First-principles data

According to DFT-r2SCAN, monoclinic Ca$_2$O$_6$PdZr [P2$_1$/m, no. 11] has a unit cell volume of 234.2 Å³ and a number of formula units Z of 2.

At the DFT-r2SCAN level, orthorhombic B$_3$O$_6$Sc [Ibam, no. 72] shows a conventional cell volume of 355.6 Å³ and a number of formula units Z of 4.

According to DFT-r2SCAN, monoclinic Fe$_2$K$_6$O$_5$ [Cm, no. 8] has a conventional cell volume of 514.8 Å³ and a number of atoms in the cell of 26.

According to DFT-r2SCAN, orthorhombic CuRh$_2$Si [Immm, no. 71] has a unit cell volume (Z = 2) of 99.57 Å³ and a volume per atom of 12.45 Å³.

At the r2SCAN+rVV10 level, PbTb2Te4 [P2/m, monoclinic] shows a unit-cell volume (Z = 1) of 248.8 Å³.

At the optB88-vdW level, LiI [P63mc] shows a volume of the unit cell (4 atoms) of 134.1 Å³.

According to PBE+U, MnPd3O4 [Pm-3n] has a unit cell volume of 191.8 Å³, a number of atoms in the cell of 16 and a volume per atom of 11.99 Å³.

According to vdW-DF2, Al4AsSb3 [I-42m] has a cell volume of 483.2 Å³, a number of formula units Z of 2 and a volume per atom of 30.20 Å³.